First-principles data

CsCeCdSe₃ in Cmcm; PBE; total magnetic moment per atom 0.17 Bohr magnetons per atom
Ag2Al2TeS3 in C2; HSEsol; ΔH_f -0.77 eV/atom
stannite CZGS in I-42m, Al substituting for Ge, Δμ at the growth limit of lowest defect ΔH_f; r²SCAN with HSE06 band edges; formation energy in the 0 charge state with the Fermi level at the valence band maximum 0.95 eV; formation energy in the -1 charge state with the Fermi level at the valence band maximum 1.04 eV
Cs2NaC6N9 in P63/m; r²SCAN; DOS effective mass m_d* of the conduction band 0.81 mₑ; effective DOS N_c (T = 300 K) 1.8e+19 cm^-3; splitting between the lowest and second-lowest conduction bands 0.20 eV; density-of-states mass m_d* for holes 32 mₑ; effective density of states for holes at room temperature 4.5e+21 cm^-3; energy separation ΔE to the next valence band 0.00 eV
LiGdCu₂F₈ in I222; r²SCAN; DOS effective mass m_d* of the conduction band 7.9 mₑ; effective DOS N_c (T = 300 K) 5.5e+20 cm^-3; energy of the next same-spin conduction band above the lowest conduction band 0.01 eV; separation between E_c↑ and E_c↓ 2.71 eV; hole mass 21 mₑ; density-of-states mass m_d* for holes 9.7 mₑ
LaZrNi₂As₂ in P-3m1; r²SCAN; average La Bader charge 1.50 e; average Zr Bader charge 1.68 e; average Ni Bader charge -0.51 e; average As Bader charge -1.08 e
Na₂TiCl₄ in Pbam; r²SCAN+U and HSE06; static dielectric constant 6.3
AgCd₂GaO₄ in I-42m; r²SCAN; min. optical phonon freq. at Γ (imag. as negative) 36.22 cm⁻¹